Measurements on unstrained BeO (P63mc) find a thermal conductivity of 220 W/(m K) and a thermal conductivity of 270 W/(m K) (ceramic, 323 K, 99.5% BeO). Measurements on unstrained BeO (bromellite, P63mc) find a thermal conductivity of 370 W/(m K) (in the basal plane). Within r²SCAN, wurtzite beryllium monoxide (P63mc) ([0001]–[1-100] shear strain: +3.6%) is found to have a lowest zone-center optical phonon frequency (negative if imaginary) of 337.2 cm-1, an isotropic average of the lattice thermal conductivity tensor at 300 K of 336.8 W m-1 K-1, a κph(300 K) perpendicular to the c axis of 341.6 W m-1 K-1, a κL,c(300 K) of 327.2 W m-1 K-1 and an average lattice thermal conductivity of the isotopically pure crystal at 300 K of 344.3 W m-1 K-1.

ordered Ba1.5Sr0.5MgSi2O7 (Cm) was studied in r²SCAN, where its largest linear electro-optic coefficient equals 0.58 pm/V, its largest product of the cubed refractive index and the Pockels coefficient equals 2.71 pm/V and its maximum n³r/ε with ε along the applied field equals 0.34 pm/V.

Y5Zn2Te2 (Cmce) was studied in r²SCAN+rVV10 (remark: metallic, and in good metals electrons carry most of the heat), where its bulk modulus divided by modulus of rigidity equals 1.86, its longitudinal wave velocity equals 4.30 km s⁻¹, its transverse sound velocity equals 2.41 km s⁻¹, its average sound velocity equals 2.68 km s⁻¹, its Debye temperature TD equals 268 K and its minimal lattice thermal conductivity (k_min) equals 0.57 W m-1 K-1.

Within r²SCAN+rVV10, LaPaSe4 (lanthanum protactinium selenide) (P4/mmm) is found to have an average volume of lanthanum atoms by Bader partitioning of 21.1 Å^3, an average volume of protactinium atoms by Bader partitioning of 20.2 Å^3 and an average volume of selenium atoms by Bader partitioning of 30.8 Å^3.

Antisite Ga on the Al sublattice (GaAl) in Ga3Al2P3S3 (Pmm2) was studied in r²SCAN with HSE06 band edges, where its zero-phonon energy for electron capture at a centre of charge +1 equals 2.48 eV, its structural relaxation energy after a defect of charge +1 captures an electron equals 0.59 eV, its ⟨ħω⟩ (e⁻ capture, initial q = +1) equals 37 meV, its lower-bound Huang-Rhys factor for capture of an electron by the defect with charge +1 equals 15.7, its classical barrier height Eb for radiationless electron capture at defect charge +1 equals 1.53 eV and its PL band maximum ħω_max for radiative capture of a CBM electron in charge state +1 equals 1.89 eV.

Within GGA-PBEsol, a neutral vacant O site (VO) (4-fold site) in Bi2InO4F (C2/m) (relative to the pure elements, supercell of 24 atoms) is found to have a formation energy E_f of 3.73 eV.

Within r²SCAN, Mg3MoO6 (R3) is found to have an average on-site IFC (Mg) of 166 N/m, an average on-site IFC (Mo) of 607 N/m and an average on-site IFC (O) of 224 N/m.

Within TM, intermetallic TaNb2Cr2Mo (Cmmm) is found to have a D(E) averaged from about 0.2 eV below to about 0.2 eV above EF of 0.796 states/eV per atom.

A N-on-O substitution (NO) in TiSnO3 (titanium tin oxide) (P21/m) (site multiplicity 2, Wyckoff letter e, coordinates 0.31 0.25 0.39) was studied in r²SCAN+rVV10 with HSE06 band edges (remark: further charges may be stable), where its triple donor level (2+/3+) below Ec equals 3.00 eV, its double donor level (+/2+) above Ev equals 0.23 eV, its double donor level (+/2+) below Ec equals 2.85 eV, its transition level (-/+) above Ev equals 0.74 eV and its transition level (-/+) below Ec equals 2.35 eV.

Within r²SCAN, Sc4CO2N (I4/mmm) is found to have a mean Bader effective charge QB of Sc of 1.79 e, a mean Bader effective charge QB of C of -2.19 e, a mean Bader effective charge QB of O of -1.51 e and a mean Bader effective charge QB of N of -1.94 e.

intermetallic Hf4Ru3Zn (P4/mmm) (at 2 GPa) was studied in r²SCAN+SOC, where its volume per atom equals 16.9 Å³ per atom.

Within r²SCAN+U, MgCoO2 (magnesium cobalt oxide) (P21/m) is found to have a mass-specific isochoric heat capacity at 298 K of 0.679 J g⁻¹ K⁻¹.

Within r²SCAN, Mn3Co8Si5 (Pm-3m) is found to have an absolute value of the nuclear quadrupole coupling constant of cobalt of 16.7 MHz and a position of the highest-frequency peak in the cobalt NQR spectrum of 3.57 MHz.

MgGaAlTe3Se (P1) (temperature: 600 K) was studied in r²SCAN+rVV10, where its upper cut-off frequency enclosing 50% of the integrated spectral thermal conductivity κ(ω) equals 33 cm-1 and its upper cut-off frequency enclosing 90% of the integrated spectral thermal conductivity κ(ω) equals 73 cm-1.

Within r²SCAN+rVV10, D019 WIr3 is found to have a theoretical density of 22.01 g/cm3, an energy above the lowest-energy combination of other phases of -67 meV atom⁻¹, a cohesion energy of 8.11 eV/atom and a D(EF) of 0.49 per eV per atom.

Within r²SCAN+rVV10, Rb2ScInBr6 (rubidium scandium indium bromide) (R-3) is found to have a ΔE(VB1–VB2) of 1.31 eV.